Crystal, Space group, Theory, Result
Al2 Se5 Zn2, "C2, no. 5", HSEsol, unit cell volume 420.5 Å³; number of atoms in the cell 18
Sb1 Te1, "R3̄m, no. 166", r2SCAN+D4, "unit cell volume (hexagonal axes, Z = 6) 366.5 Å³; volume per atom 30.54 Å³"
wurtzite GeC, "P6₃mc, no. 186", PBEsol, unit cell volume 47.47 Å³; number of atoms in the cell 4; volume per atom 11.87 Å³
P1 Re2, "Pnma, no. 62", r2SCAN+D3, unit cell volume (Z = 4) 161.9 Å³
C1 N4 Ti5, "I4/m, no. 87", r2SCAN, volume of the unit cell (20 atoms) 192.0 Å³
Mn1 Si1 Y1, "P4/nmm, no. 129", PBEsol, unit cell volume (6 atoms) 106.3 Å³
Li3 O4 Ta1, "I4̄3m, no. 217", r2SCAN, unit cell volume (64 atoms) 593.7 Å³; volume per atom 9.277 Å³
Ge1 Sc1, "P2₁/m, no. 11", r2SCAN+SOC, unit cell volume (4 atoms) 76.21 Å³
Au2 Ga1 Hf1, "P4/mmm, no. 123", PBEsol, unit cell volume (4 atoms) 70.56 Å³
Al1 Sb1, -, r2SCAN, cell volume V (Z = 4) 236.4 Å³
ZrGa2, Cmcm, r2SCAN, unit-cell volume (12 atoms) 219.9 Å³
WMoPd4, P4/mmm, PET-OMat-S (machine-learned potential), unit-cell volume (6 atoms) 91.86 Å³